Calculated properties

Within GGA-PBEsol, ZnCdHfO4 (No. 38) is found to have a unit cell volume (14 atoms) of 178.4 Å³.
Ca4Rh2Ag (I4/mmm) was studied in r²SCAN, where its cell volume V equals 339.9 Å³ and its number of formula units Z equals 2.
Within HSE06, Y2AgHgGa4Al2 (C222) is found to have a volume of the unit cell of 391.1 Å³ and a number of atoms in the cell of 20.
Within BEEF-vdW, Tl2BiP2S7 (No. 15) is found to have a volume of the conventional unit cell (96 atoms) of 2730 Å³ and a volume per atom of 28.44 Å³.
Hf4AuCuAl6 (No. 12) was studied in GGA-PBEsol, where its volume of the conventional unit cell equals 398.7 Å³ and its number of formula units Z equals 2.
Within PBE+D3(BJ), 1T-molybdenum disulfide is found to have a unit cell volume (3 atoms) of 50.50 Å³ and a volume per atom of 16.83 Å³.
TaPt2Pd (No. 59) was studied in r²SCAN, where its unit cell volume equals 123.4 Å³ and its number of atoms in the cell equals 8.
Within r²SCAN, Ag2Al (No. 63) is found to have a unit cell volume of 197.0 Å³ and a number of formula units Z of 4.
Mg4Ga5 (No. 12) was studied in r²SCAN, where its volume of the unit cell (Z = 2) equals 343.1 Å³.
Cs3RbH4Se4 (No. 1) was studied in HSE06, where its cell volume equals 407.1 Å³ and its number of formula units Z equals 1.
Within PET-MAD-S 1.6 (machine-learned potential), Sr2Cu3GaSn4 (No. 115) is found to have a unit cell volume (10 atoms) of 226.1 Å³ and a volume per atom of 22.61 Å³.
Within r2SCAN+rVV10, PtCo7Ge7Si (No. 8) is found to have a unit-cell volume of 415.9 Å³ and a number of formula units Z of 2.
α-titanium was studied in GGA-PBEsol, where its unit cell volume equals 33.26 Å³ and its number of atoms in the cell equals 2.
Within r²SCAN, Co3Ni (P-6m2) is found to have a unit cell volume (4 atoms) of 42.48 Å³.
WMo2 (No. 69) was studied in GGA-PBE, where its cell volume (12 atoms) equals 191.2 Å³.
TaMoCN (No. 156) was studied in GGA-PBEsol, where its unit-cell volume (Z = 1) equals 42.00 Å³.
Within SevenNet-0 (machine-learned potential), Zr4C2NO (Cmmm) is found to have a unit-cell volume (16 atoms) of 204.6 Å³.
Within MACE-MPA-0 (machine-learned potential), HfGeTi2O8 (P2) is found to have a volume of the unit cell (12 atoms) of 145.9 Å³.
Within RPBE, SrCdPCl (Pmm2) is found to have a unit cell volume of 115.9 Å³ and a number of atoms in the cell of 4.
Within r2SCAN+rVV10, Ag3MoSe4 (No. 215) is found to have a volume of the unit cell of 231.8 Å³ and a number of formula units Z of 1.
La2Ni2GeSi (No. 187) was studied in PET-OMat-S (machine-learned potential), where its cell volume equals 125.6 Å³, its number of atoms in the cell equals 6 and its volume per atom equals 20.94 Å³.
Within r²SCAN, Ga4Ge2O8(OH)F3 (Pc) is found to have a unit cell volume (38 atoms) of 394.8 Å³.
Within r²SCAN, BaThS3 (No. 62) is found to have a unit cell volume of 551.6 Å³, a number of atoms in the cell of 20 and a volume per atom of 27.58 Å³.
Within optB86b-vdW, CdSbP (No. 156) is found to have a unit cell volume (Z = 1) of 69.66 Å³.